Computed values

monoclinic Ba2BiSbO6
functional: r2SCAN
volume of the unit cell: 314.4 Å³
number of formula units Z: 2

C34H20F4O2 (No. 2)
functional: PET-MAD-S 1.6+D3(BJ) (machine-learned potential)
unit cell volume: 598.7 Å³
number of atoms in the cell: 60

Ca2Co2CSi (No. 12)
functional: HSE06
cell volume V: 201.2 Å³
number of formula units Z: 2

TiB12C2 (No. 166)
functional: PET-OMAD-S (machine-learned potential)
unit cell volume (hexagonal axes, Z = 3): 343.9 Å³

HgCdZn2Te4 (I-4)
functional: r2SCAN+rVV10
unit cell volume (16 atoms): 498.6 Å³

HfIn5 (Cmmm)
functional: vdW-DF3-opt2
cell volume: 285.4 Å³
number of formula units Z: 2

ZrPd2Sb (P63/mmc)
functional: r2SCAN
cell volume V: 149.5 Å³
number of formula units Z: 2

FeCr3(PO4)6 (P1)
functional: r2SCAN+U
cell volume V (Z = 1): 420.2 Å³
volume per atom: 12.36 Å³

Hf36CuSn18P17 (No. 164)
functional: r2SCAN
unit cell volume (Z = 1): 1476 Å³

HfTiAs (No. 62)
functional: r2SCAN
volume of the conventional unit cell (Z = 4): 207.7 Å³

HfTi2N (No. 65)
functional: r2SCAN
volume of the unit cell (8 atoms): 118.5 Å³
volume per atom: 14.81 Å³

Ni3InSn4Sb (No. 156)
functional: r2SCAN
conventional cell volume: 201.8 Å³
number of formula units Z: 1

Cd2ZnS3 (No. 8)
functional: PET-OMAD-S (machine-learned potential)
unit cell volume: 273.0 Å³
number of atoms in the cell: 12

Gd3CCl4 (No. 156)
functional: r2SCAN+rVV10
cell volume (8 atoms): 189.5 Å³
volume per atom: 23.69 Å³

AlBN2 (Pc)
functional: SevenNet-0 (machine-learned potential)
unit cell volume: 73.86 Å³
number of atoms in the cell: 8

Al5AsTe2Se2 (No. 71)
functional: PET-OMAD-S (machine-learned potential)
unit cell volume: 422.7 Å³
number of formula units Z: 2